DFT results

Calculations on YFeRh2B2 (space group P6/mmm) with r2SCAN yield a density of 8.19 g cm⁻³, a formation energy ΔE_cp relative to the most competing phases of 78 meV atom⁻¹, an E_coh of 5.93 eV/atom and a Fermi-level density of states of 0.35 per eV per atom.
With PBE, we obtain for BaAuGe (space group P63/mmc) a density of 7.83 g cm⁻³, a formation energy ΔE_cp relative to the most competing phases of -5 meV atom⁻¹, an E_coh of 3.55 eV/atom and a Fermi-level density of states of 0.97 per eV per atom.
Calculations on MoB3 (space group R-3m) with r2SCAN yield a density of 6.31 g cm⁻³, a formation energy ΔE_cp relative to the most competing phases of 36 meV atom⁻¹, an E_coh of 6.35 eV/atom and a Fermi-level density of states of 0.27 per eV per atom.
With r2SCAN, we obtain for Na8O(PO4)2 (space group R-3) a density of 2.42 g cm⁻³, a formation energy ΔE_cp relative to the most competing phases of 94 meV atom⁻¹ and an E_coh of 4.27 eV/atom.